Simulation summary

compound & symmetry & case & theory & remark & formation energy [eV] \\
\hline
GaCsSe$_{2}$ & C2, #5 & point defect $\mathrm{V_{Se}}^{×}$ (4-fold site), 32-atom cell, μ$_{i}$ = μ$_{i}$(pure element) & PBEsol & - & 2.25 \\
SnPb$_{3}$S$_{4}$ & P2$_{1}$/m, #11 & point defect $\mathrm{V_{Sn}}^{×}$, 32-atom cell, μ$_{i}$ = μ$_{i}$(pure element) & LDA & doubtful: it includes the strain energy of another functional's geometry & 2.30 \\
YLaBC$_{2}$ & I4mm, #107 & point defect $\mathrm{La_{Y}}^{×}$, 25-atom cell, μ$_{i}$ = μ$_{i}$(pure element) & r2SCAN+SOC & - & 0.11 \\
AlAu$_{2}$Sr$_{2}$ & C2/m, #12 & point defect $\mathrm{V_{Al}}^{×}$, 30-atom cell, μ$_{i}$ = μ$_{i}$(pure element) & r²SCAN & - & 0.90 \\